First-principles data

Task: estimate the DFT (r2SCAN) result for Sr$_2$Pt$_4$Si$_2$AsP (I-4m2).
Answer: magnetic moment 0.00 μB/formula unit

Task: estimate the r2SCAN+rVV10 result for Ta$_5$Co (P2/m) (remark: another spin order may be lower).
Answer: magnetic moment 0.85 μB per formula unit

Task: estimate the DFT (r2SCAN) result for AgB$_2$S$_4$O$_{16}$ (P-1).
Answer: total magnetic moment per formula unit 1.00 μB

Q: What does DFT (r2SCAN) give for Li5Fe2N4 (I222)?
A: The total magnetic moment per formula unit is 0.00 μB.

Q: What does DFT (r2SCAN) give for MoCoB$_3$ (Cmcm)?
A: The total magnetic moment is 0.00 μB/formula unit.

Task: estimate the r2SCAN+rVV10 result for BiSiTe$_3$ (R-3).
Answer: total magnetic moment per formula unit 0.00 μB

Q: What does rSCAN give for CrZrCN (R3m) (remark: not the ground state)?
A: The net magnetic moment is 2.72 μB per formula unit.

Q: What does DFT (r2SCAN) give for ReAlSi (Pnma)?
A: The magnetic moment per formula unit is 0.00 μB.

Task: estimate the DFT (r2SCAN) result for K2Be3S4 (Ibam).
Answer: total spin moment 0.00 μB per formula unit

Q: What does DFT (PBE) give for Li$_2$MgTl (F-43m)?
A: The total spin moment is 0.00 μB per formula unit.

Q: What does r2SCAN+U give for NaMn$_3$(CO$_3$)$_4$ (C2)?
A: The total spin moment is 14.0 μB/formula unit.

Q: What does DFT (r2SCAN) give for Ba$_4$MgAu$_5$ (P2$_1$/m)?
A: The total spin moment is 0.00 μB/formula unit.

Task: estimate the r2SCAN+rVV10 result for KAgTe (Pnma).
Answer: net moment per formula unit 0.00 μB

Q: What does r2SCAN+U+rVV10 give for K2NiCoCl6 (P21/m) (remark: the magnetic order is undecided)?
A: The magnetic moment per formula unit is 1.0 μB.

Task: estimate the DFT (r2SCAN) result for barium cyanamide (BaCN$_2$) (Pnnm).
Answer: total magnetic moment per formula unit 0.00 μB

Q: What does HSE06+D3 give for lanthanum sulfide (La$_2$S$_3$) (Pnma)?
A: The net moment is 0.00 μB per formula unit.